{"compound": "PbSnO2Se", "space_group": "P4/mmm, no. 123", "method": "DFT-LDA", "cell volume (5 atoms) [Å³]": 87.52, "volume per atom [Å³]": 17.50}